DFT results

Ti2Co3Al in #65 / r2SCAN / unit cell volume 152.3 Å³ / number of atoms in the cell 12 / volume per atom 12.69 Å³
hexagonal Mn5Si3 in P63/mcm / LDA / unit cell volume (Z = 2) 169.6 Å³
ordered CuBS0.5Se1.5 in #5 / LDA / unit cell volume (16 atoms) 248.9 Å³
Ba4TeSI2 in #65 / r2SCAN / unit cell volume 638.2 Å³ / number of atoms in the cell 16
Tl3Cu5O4 in #5 / r2SCAN / unit cell volume 434.2 Å³ / number of atoms in the cell 24 / volume per atom 18.09 Å³
Y4MgZn2Ga in #166 / r2SCAN / unit cell volume (hexagonal axes) 571.0 Å³ / number of atoms in the cell 24 / volume per atom 23.79 Å³
Cs2SrSnTe4 in #121 / r2SCAN / unit cell volume (16 atoms) 695.2 Å³
LuCuZnAs2 in #156 / r2SCAN / unit cell volume (Z = 1) 94.55 Å³
PmRu2P2 in #139 / r2SCAN / unit cell volume (Z = 2) 162.0 Å³ / volume per atom 16.20 Å³
hR6-calcium disilicide / PBEsol / unit cell volume (hexagonal axes) 383.8 Å³ / number of atoms in the cell 18
HfZr3O8 in #21 / PBEsol / unit cell volume 339.0 Å³ / number of formula units Z 2
HfZrTi2O8 in #82 / MACE-MPA-0 (machine-learned potential) / unit cell volume 265.1 Å³ / number of formula units Z 2
pyrophyllite dehydroxylate (Al2Si4O11) / r2SCAN+rVV10 / unit cell volume (Z = 1) 217.1 Å³
H3P2O2Cl3 in #8 / r2SCAN+D4 / unit cell volume 375.0 Å³ / number of formula units Z 2
HfSi2N4 in #11 / GFN1-xTB (tight binding) / unit cell volume 179.6 Å³ / number of formula units Z 2
BaNd2ZnS5 in #140 / r2SCAN / unit cell volume 848.9 Å³ / number of formula units Z 4
ordered Cd0.5Zn0.5SnO3 in #146 / WC / unit cell volume (hexagonal axes) 368.4 Å³ / number of atoms in the cell 30
Ta3B4 in #71 / GAM / unit cell volume 139.7 Å³ / number of formula units Z 2
In13C2 in #166 / PBEsol / unit cell volume (hexagonal axes, 45 atoms) 1256 Å³
Rb2Mn7S8 in C222 / PBE / unit cell volume (34 atoms) 783.4 Å³
CsK2InBr4 in I4/mmm / PBEsol / unit cell volume (Z = 2) 611.7 Å³
La2SF4 in #166 / r2SCAN+rVV10 / unit cell volume (hexagonal axes, Z = 3) 335.8 Å³
LiLaTi2O6 in #26 / r2SCAN+U / unit cell volume 236.2 Å³ / number of atoms in the cell 20
tetragonal CsAuBr3 perovskite / vdW-DF-cx / unit cell volume (20 atoms) 661.8 Å³ / volume per atom 33.09 Å³
SbFeNi2O6 in #146 / PBE / unit cell volume (hexagonal axes) 313.4 Å³ / number of atoms in the cell 30 / volume per atom 10.45 Å³
MgZnSi in #186 / r2SCAN / unit cell volume (6 atoms) 101.1 Å³
sinoite (disilicon dinitride oxide) / PBEsol / unit cell volume (20 atoms) 239.8 Å³ / volume per atom 11.99 Å³
VCrNi12In2 in #139 / PBEsol / unit cell volume (Z = 2) 369.2 Å³ / volume per atom 11.54 Å³
Sr4ZnCuO6 in #12 / PBEsol / unit cell volume (Z = 2) 346.3 Å³
BaHgF4 in #140 / r2SCAN / unit cell volume (24 atoms) 428.2 Å³
Ca2FeNbO6 in P21/c / r2SCAN / unit cell volume (Z = 2) 233.4 Å³
RbCdAs in #129 / HSEsol / unit cell volume 171.4 Å³ / number of formula units Z 2